DFT results

DFT-PBE run on ZrNiAs (space group Pnma, orthorhombic) finished: volume of the conventional unit cell = 186.2 Å³, number of atoms in the cell = 12
r²SCAN+rVV10 run on stannous chlorophosphate (Sn2(PO4)Cl) (space group P2_1, monoclinic) finished: unit cell volume (Z = 2) = 286.7 Å³
DFT-PBE run on beta-germanium(II) telluride finished: cell volume (Z = 4) = 221.0 Å³
rigid-ion Morse (force field) run on α-quartz germanium oxide finished: conventional cell volume (Z = 3) = 149.6 Å³
r²SCAN+D3(BJ) run on magnesium molybdate (MgMoO4) (space group C2/c, monoclinic) finished: unit cell volume = 279.9 Å³, number of atoms in the cell = 24
DFT-r2SCAN run on Co3IrO6 (space group Ia-3, cubic) finished: volume of the conventional unit cell (Z = 8) = 804.8 Å³, volume per atom = 10.06 Å³
MACE-MPA-0 (machine-learned potential) run on HfSnSi2O8 (space group P-1, triclinic) finished: volume of the unit cell = 121.3 Å³, number of formula units Z = 1
DFT-r2SCAN run on NaSc2F7 (space group Cmmm) finished: volume of the unit cell = 271.6 Å³, number of formula units Z = 2, volume per atom = 13.58 Å³
PET-OMat-S (machine-learned potential) run on AlSn3Cu2 (space group Fmm2, orthorhombic) finished: cell volume V = 474.4 Å³, number of atoms in the cell = 24
DFT-r2SCAN run on Al4GaN3As2 (space group P1) finished: cell volume (Z = 1) = 145.4 Å³
DFT (LDA) run on Sc4AlInSi4 (space group P4/m, tetragonal) finished: volume of the conventional unit cell = 171.5 Å³, number of formula units Z = 1, volume per atom = 17.15 Å³
optPBE-vdW run on CuTeSe (space group P2_13, cubic) finished: unit cell volume = 272.3 Å³, number of formula units Z = 4